Ba4Pd2Zn in Cm by r²SCAN => resistivity times mean free path along worst axis 52.1 ×10⁻¹⁶ Ω m²
TlTi2C MAX phase, electron carriers by HSE06 with spin–orbit coupling => Seebeck coefficient at 300 K (doping 1e+18 per cm³) 9 μV/K, Seebeck coefficient at 300 K (doping 1e+19 per cm³) 9 μV/K, Seebeck coefficient at 300 K (doping 1e+20 per cm³) 9 μV/K, Seebeck coefficient at 300 K (doping 1e+21 per cm³) 9 μV/K
BaSI in C2/m by r2SCAN+rVV10 => shear modulus 11 GPa, Young's modulus 28 GPa
Cd6SSe2Te3 in Pm by r2SCAN+rVV10 => hole mass (harmonic mean over directions) 0.228 m_e
BaAgAs in P63/mmc by r2SCAN+rVV10 => compliances at 0 K (S11 + S12) 7.57 1/TPa, compliances at 0 K (S13) -2.97 1/TPa, compliances at 0 K (S33) 16.4 1/TPa
GaAlSb2 in P-4m2, carriers: electrons by PBEsol, with the gap widened to HSE06's => electronic permittivity with the gap widened to HSE06's 11.8, static permittivity with the gap widened to HSE06's 13.0
Co2Ni3Se8 in C2/m by r²SCAN => states at the Fermi level per eV per atom of its element (Ni 3d) 0.59, states at the Fermi level per eV per atom of its element (Co 3d) 0.34, states at the Fermi level per eV per atom of its element (Se 4p) 0.35
rocksalt CaSe in Fm-3m, calcium interstitial by HSE (remark: further charges may be stable) => transition level above valence band (+2/+1) 2.79 eV, transition level below conduction band (+2/+1) 0.18 eV, transition level above valence band (+1/0) 2.92 eV, transition level below conduction band (+1/0) 0.05 eV